Calculated properties

Crystal; Space group; System; measured; Functional; Remark; Result
Ga4NAs2Sb; I-4; -; -; rev-vdW-DF2; doubtful: it includes the strain energy of another functional's geometry; energy of formation -0.16 eV per atom
Sr2Bi2O2S3; C2/m; O vacancy, in the growth that favours it most; -; r2SCAN with HSE06 band edges; -; "formation energy with Fermi level at valence band top (charge +2) -0.47 eV; formation energy with Fermi level at valence band top (charge +1) 0.61 eV"
Ca2PtGe2; P4/mbm, No. 127; -; -; r²SCAN; -; "mean Bader charge (Ca) 1.34 e; mean Bader charge (Pt) -1.18 e; mean Bader charge (Ge) -0.75 e"
Y5Ru2Pt; I4/mcm, No. 140; -; -; r²SCAN; -; net spin moment (with spin-orbit coupling) 0.34 μB per formula unit
InAsS3Se; P1, No. 1; -; -; MGGAC; -; mean electron mass 0.81 electron masses
LaB6; Pm-3m, No. 221; -; a = 4.15 Å (D2_1 (CaB6 type)); HSE06+D3; -; lattice constant a 4.102 Å
Sr3AcMn2O8; Amm2, No. 38; for T = 600 K; -; r2SCAN+U; "metallic, and in good metals electrons carry most of the heat; the lattice part leaves out scattering by electrons, so may be too high"; "lattice thermal conductivity (a) 2.6 W/(m K); lattice thermal conductivity (b) 2.6 W/(m K); lattice thermal conductivity (c) 2.1 W/(m K)"
HfNi2Ga on BAs(110); -; -; -; r²SCAN; -; interface energy 0.89 J/m²